orthorhombic Cu3 Pt1 Sr2 (Pmm2, No. 25) by DFT (r2SCAN) → Sr 4d partial density of states at the Fermi level per eV per Sr atom 0.36, Pt 5d partial density of states at the Fermi level per eV per Pt atom 0.23, Cu 3d partial density of states at the Fermi level per eV per Cu atom 0.096
BaIn2PaBr8 (P2/m) by hybrid DFT (HSE06) → calculated electronic band gap 2.96 eV
PtAu2Sn4 (C2/m) by DFT (r2SCAN) → average volume of platinum atoms by Bader partitioning 23.0 Å^3, average volume of gold atoms by Bader partitioning 25.0 Å^3, average volume of tin atoms by Bader partitioning 22.2 Å^3
cubic GaP(110)/trigonal Si3N4(10-10) by r²SCAN+rVV10 with HSE06 band edges → valence band step from Si3N4 to GaP 1.92 eV, conduction band step from Si3N4 to GaP -2.01 eV
Ti3MoC3 (Cmcm) by DFT (r2SCAN) → Vzz(Mo) 9.18 ×10²¹ V/m², ηQ(Mo) 0.97, Mo quadrupolar coupling constant CQ (absolute value) 4.88 MHz, frequency of the uppermost Mo NQR line 1.30 MHz
hexagonal Ga1 O1 Sc3 (P63/mmc, No. 194) by DFT (r2SCAN) → Vzz(Sc) -2.09 ×10²¹ V/m², ηQ(Sc) 0.68, Sc quadrupolar coupling constant CQ (absolute value) 11.1 MHz, frequency of the uppermost Sc NQR line 2.27 MHz, Vzz(Ga) 0.84 ×10²¹ V/m², ηQ(Ga) 0.00
La2IrB10 (Pbam) by DFT (r2SCAN) → average volume of lanthanum atoms by Bader partitioning 18.8 Å^3, average volume of iridium atoms by Bader partitioning 17.7 Å^3, average volume of boron atoms by Bader partitioning 8.6 Å^3
monoclinic lutetium bromide (C2/m, No. 12) by r²SCAN+rVV10 → electron effective mass along b 0.68 m₀, electron effective mass along an axis tilted 11 degrees from [101] 0.89 m₀, electron effective mass along an axis tilted 12 degrees from [10−1] 1.7 m₀